{"compound": "La32RuBi15Sb15Te", "space_group": "Pm-3m", "system": "(100) surface", "method": "r²SCAN", "remark": "on the La8RuBi6Sb side of (100), next to La and Ru", "energy of dissociatively adsorbed N2 with adjacent fragments, using the r²SCAN functional [eV]": -2.16}